PBEsol+D3(BJ) predicts that cubic perovskite rubidium calcium hydride ((001)-plane biaxial strain: +1.6%) has a ΔE vs. the undeformed cell of 1.840 meV/atom and an average in-plane stress (tensile positive) of 1.029 GPa. PET-OMAD-S (machine-learned potential) predicts that Nb3VO10 [P1, No. 1] ((001)-plane biaxial strain: +1.6%) has a ΔE vs. the undeformed cell of 3.656 meV/atom and an average in-plane stress (tensile positive) of 3.043 GPa. GGA-PBEsol gives Al2SiTe [I-42d, No. 122] (+0.75% [001]/[100] shear strain) a ΔE vs. the undeformed cell of 0.168 meV/atom and a shear component of the stress tensor of 0.275 GPa. rigid-ion Morse (force field) predicts that TiSn3O8 [Immm, No. 71] ((001)-plane biaxial strain: +2%) has a ΔE vs. the undeformed cell of 14.60 meV/atom and an average in-plane stress (tensile positive) of 9.650 GPa. DFT-LDA gives ordered Mg0.75Hg0.25S [P-43m, No. 215] (-2.25% strain along [001], no Poisson relaxation) a ΔE vs. the undeformed cell of 3.072 meV/atom and a longitudinal stress in uniaxial tension (+) or compression (−) of -1.720 GPa. PET-MAD-S 1.6 (machine-learned potential) predicts that Hf5Au3 [P4/mmm] (+4.5% shear strain between [110] and [001]) has a ΔE vs. the undeformed cell of 9.176 meV/atom and a shear component of the stress tensor of 3.302 GPa. r²SCAN gives magnesium orthosilicate [Fd-3m, No. 227] ((110)-plane biaxial strain: +3%) a ΔE vs. the undeformed cell of 20.64 meV/atom and an average in-plane stress (tensile positive) of 11.28 GPa. DFT-LDA gives Cu2ZnSnSe4 [I-42m] (+1% biaxial strain in the (110) plane) a ΔE vs. the undeformed cell of 1.546 meV/atom and an average in-plane stress (tensile positive) of 1.187 GPa. GGA-PBEsol predicts that CN [Pnnm] (-4.5% biaxial strain in the (010) plane, other dimensions held) has a ΔE vs. the undeformed cell of 95.02 meV/atom and an average in-plane stress (tensile positive) of -59.71 GPa. Tersoff (force field) predicts that Si7Ge9 [P3m1] (+2.4% uniaxial strain along [0001]) has a ΔE vs. the undeformed cell of 6.065 meV/atom and a longitudinal stress in uniaxial tension (+) or compression (−) of 3.751 GPa.